First-principles data

Within PET-OMAD-S (machine-learned potential), NaCl-type LuSe is found to have a unit cell volume of 176.3 Å³ and a number of atoms in the cell of 8.
Within HISS, Nb3CoIr2Al6 (Cmmm) is found to have a unit cell volume (24 atoms) of 347.0 Å³.
Within r2SCAN0, SrZnP (C2/m) is found to have a unit-cell volume of 284.0 Å³, a number of formula units Z of 4 and a volume per atom of 23.67 Å³.
Within r2SCAN+rVV10, Rb$_{3}$Li$_{3}$Sb$_{2}$ (R-3m) is found to have a unit-cell volume (hexagonal axes) of 855.6 Å³ and a number of formula units Z of 3.
NbV$_{4}$Rh$_{5}$ (P4/mmm) was studied in PET-OMat-S (machine-learned potential), where its unit-cell volume equals 141.6 Å³, its number of formula units Z equals 1 and its volume per atom equals 14.16 Å³.
Within LAK, TaGe (F-43m) is found to have a unit cell volume of 206.1 Å³ and a number of formula units Z of 4.
Within PBE, Cs$_{2}$AuAlI$_{6}$ (P4/mmm) is found to have a unit-cell volume (10 atoms) of 409.4 Å³.
Pb2LaBiO6 (C2/m) was studied in SevenNet-0 (machine-learned potential), where its unit cell volume (Z = 2) equals 337.0 Å³ and its volume per atom equals 16.85 Å³.
Within PBEsol, MoCdInF$_{6}$ (P312) is found to have a unit cell volume (Z = 1) of 161.8 Å³.
Ti$_{2}$VAu (Ama2) was studied in r2SCAN, where its unit cell volume (Z = 4) equals 249.6 Å³.
Li$_{2}$PdZn (Fm-3m) was studied in r2SCAN, where its cell volume (Z = 4) equals 213.1 Å³.
Within r2SCAN, W$_{2}$Pt$_{6}$In$_{2}$P (P4/mmm) is found to have a cell volume V (Z = 1) of 178.1 Å³.
CsSc(SeO3)2 (Pnma) was studied in PBE+D3, where its conventional cell volume equals 696.4 Å³ and its number of formula units Z equals 4.
CdCN2 (R-3m) was studied in r2SCAN, where its volume of the unit cell (hexagonal axes, 12 atoms) equals 158.5 Å³.
AgHgSbTe$_{3}$ (Cc) was studied in PBE, where its unit cell volume equals 874.6 Å³, its number of formula units Z equals 4 and its volume per atom equals 36.44 Å³.
Within r2SCAN+rVV10, Mg$_{5}$Te$_{4}$Se (P3m1) is found to have a cell volume V of 637.2 Å³ and a number of atoms in the cell of 20.
Within r2SCAN-L, LaScO$_{3}$ (Imma) (remark: doubtful: the cell isn't fully relaxed) is found to have a cell volume of 266.5 Å³ and a number of atoms in the cell of 20.
Within r2SCAN, LaCo$_{3}$Ge$_{2}$ (P6/mmm) is found to have a volume of the unit cell (6 atoms) of 91.14 Å³ and a volume per atom of 15.19 Å³.
Hf (Pm-3n) was studied in PBE, where its unit cell volume equals 180.3 Å³ and its number of atoms in the cell equals 8.
Within PBEsol, Pu4YCo3 (I4/mcm) (remark: doubtful) is found to have a volume of the unit cell (Z = 4) of 608.6 Å³.
Al4Ti3O12 (R-3) was studied in r2SCAN, where its volume of the unit cell (hexagonal axes) equals 532.6 Å³ and its number of formula units Z equals 3.
Within vdW-DF2, Cu5NiSn2 (I4/mmm) is found to have a cell volume (Z = 2) of 254.5 Å³ and a volume per atom of 15.91 Å³.
Na2Pt (P6/mmm) was studied in r2SCAN, where its unit cell volume equals 55.71 Å³ and its number of atoms in the cell equals 3.
Within HSE06, Ge (P4$_{3}$2$_{1}$2) is found to have a unit cell volume of 248.2 Å³, a number of atoms in the cell of 12 and a volume per atom of 20.68 Å³.